DFT results

compound & space group & theory & unit cell volume [Å³] & number of atoms in the cell \\
\hline
tetragonal NiAuZn$_{6}$ & P4/mmm, tetragonal & r2SCAN & 109.6 & 8 \\
Pb2HfNbO6 & P4/mmm & PBE & 139.3 & 10 \\